| crystal | symmetry | case | theory | result |
|---|---|---|---|---|
| LaAuO₃ | Pbcm | gap: HSE06 | the Bethe-Salpeter equation (on r²SCAN's bands) | lowest singlet exciton binding energy from the Bethe–Salpeter equation 1.064 eV; energy offset ΔE of the lowest optically bright exciton from the lowest singlet state 728 meV; total oscillator strength of the first bright excitonic transition 0.21 per nm³; lowest bright exciton oscillator strength for optimally polarised light 0.6 per nm³; exciton singlet–triplet splitting 286.3 meV |
| BaSbO₂Cl | Cmcm | - | the Bethe-Salpeter equation (on r²SCAN's bands) | lowest singlet exciton binding energy from the Bethe–Salpeter equation 0.788 eV; splitting between the lowest singlet and the first non-dark singlet 531 meV; exciton singlet–triplet splitting 387.6 meV |
| PbPdF₈ | P1̄ | - | the Bethe-Salpeter equation (on r²SCAN's bands) | lowest singlet exciton binding energy from the Bethe–Salpeter equation 2.669 eV; energy offset ΔE of the lowest optically bright exciton from the lowest singlet state 1888 meV; total oscillator strength of the first bright excitonic transition 0.23 per nm³; exciton singlet–triplet splitting 474.1 meV |
| K₄H₃(OH) | Amm2 | - | the Bethe-Salpeter equation (on r²SCAN's bands) | lowest singlet exciton binding energy from the Bethe–Salpeter equation 0.955 eV; energy offset ΔE of the lowest optically bright exciton from the lowest singlet state 0.000 meV; total oscillator strength of the first bright excitonic transition 1.56 per nm³; lowest bright exciton oscillator strength for optimally polarised light 4.7 per nm³; exciton singlet–triplet splitting 458.6 meV |
| aluminum phosphate | I4̄3m | - | the Bethe-Salpeter equation (on r²SCAN's bands) | lowest singlet exciton binding energy from the Bethe–Salpeter equation 2.295 eV; energy offset ΔE of the lowest optically bright exciton from the lowest singlet state 1034 meV; total oscillator strength of the first bright excitonic transition 0.22 per nm³; lowest bright exciton oscillator strength for optimally polarised light 0.2 per nm³; exciton singlet–triplet splitting 185.2 meV |
| strontium peroxide | I4/mmm | - | the Bethe-Salpeter equation (on r²SCAN's bands) | lowest singlet exciton binding energy from the Bethe–Salpeter equation 1.812 eV; energy offset ΔE of the lowest optically bright exciton from the lowest singlet state 0.000 meV; splitting between the lowest singlet and the first non-dark singlet 0.000 meV; total oscillator strength of the first bright excitonic transition 0.12 per nm³; lowest bright exciton oscillator strength for optimally polarised light 0.2 per nm³; exciton singlet–triplet splitting 1106.9 meV |
| delafossite CuGaO2 | R-3m | gap: HSE06 | the Bethe-Salpeter equation (on r²SCAN's bands) | lowest singlet exciton binding energy from the Bethe–Salpeter equation 0.272 eV; splitting between the lowest singlet and the first non-dark singlet 235 meV; exciton singlet–triplet splitting 110.3 meV |
| SbOCl | C2/m | - | the Bethe-Salpeter equation (on r²SCAN's bands) | lowest singlet exciton binding energy from the Bethe–Salpeter equation 0.342 eV; energy offset ΔE of the lowest optically bright exciton from the lowest singlet state 0.000 meV; splitting between the lowest singlet and the first non-dark singlet 0.000 meV; lowest bright exciton oscillator strength for optimally polarised light 3.2 per nm³ |
| AsSBr | Ama2 | - | the Bethe-Salpeter equation (on r²SCAN's bands) | lowest singlet exciton binding energy from the Bethe–Salpeter equation 0.332 eV; energy offset ΔE of the lowest optically bright exciton from the lowest singlet state 0.000 meV; total oscillator strength of the first bright excitonic transition 0.28 per nm³; lowest bright exciton oscillator strength for optimally polarised light 0.8 per nm³ |
| double perovskite strontium aluminum niobate | - | - | the Bethe-Salpeter equation (on r²SCAN's bands) | lowest singlet exciton binding energy from the Bethe–Salpeter equation 0.885 eV; exciton singlet–triplet splitting 217.5 meV |
| boron oxide-II | - | gap: HSE06 | the Bethe-Salpeter equation (on r²SCAN's bands) | lowest singlet exciton binding energy from the Bethe–Salpeter equation 1.327 eV; exciton singlet–triplet splitting 316.8 meV |
| Cs₂RbBiCl₆ | R3̄ | gap: HSE06 | the Bethe-Salpeter equation (on r²SCAN's bands) | lowest singlet exciton binding energy from the Bethe–Salpeter equation 1.464 eV; energy offset ΔE of the lowest optically bright exciton from the lowest singlet state 0.000 meV; splitting between the lowest singlet and the first non-dark singlet 0.000 meV; total oscillator strength of the first bright excitonic transition 0.82 per nm³; lowest bright exciton oscillator strength for optimally polarised light 2.5 per nm³; exciton singlet–triplet splitting 795.3 meV |
| zircon-type yttrium orthovanadate | - | gap: G0W0 | the Bethe-Salpeter equation (on r²SCAN's bands) | lowest singlet exciton binding energy from the Bethe–Salpeter equation 1.250 eV; splitting between the lowest singlet and the first non-dark singlet 265 meV; exciton singlet–triplet splitting 414.4 meV |
| Rb₆OSe₂ | P3̄m1 | - | the Bethe-Salpeter equation (on r²SCAN's bands) | lowest singlet exciton binding energy from the Bethe–Salpeter equation 0.598 eV; energy offset ΔE of the lowest optically bright exciton from the lowest singlet state 0.000 meV; total oscillator strength of the first bright excitonic transition 0.21 per nm³; exciton singlet–triplet splitting 33.7 meV |
| Ca2BeN2 | I4/mmm | gap: HSE06 | the Bethe-Salpeter equation (on r²SCAN's bands) | lowest singlet exciton binding energy from the Bethe–Salpeter equation 0.174 eV; splitting between the lowest singlet and the first non-dark singlet 174 meV; exciton singlet–triplet splitting 15.9 meV |
| Bi2WO6 | I-42m | - | the Bethe-Salpeter equation (on r²SCAN's bands) | lowest singlet exciton binding energy from the Bethe–Salpeter equation 0.428 eV; energy offset ΔE of the lowest optically bright exciton from the lowest singlet state 0.000 meV; total oscillator strength of the first bright excitonic transition 0.20 per nm³; exciton singlet–triplet splitting 200.6 meV |